DFT results

La$_{5}$Ir$_{2}$Zn$_{5}$ in C2/m was studied in r2SCAN, where its DOS at the Fermi level (SOC included) equals 0.87 per eV per atom and its cohesive energy E$_{c}$ including the spin-orbit interaction equals 3.76 eV/atom.
Within r2SCAN, Zr2TaS5Te in Cm is found to have a computed energy band gap of 0.00 eV.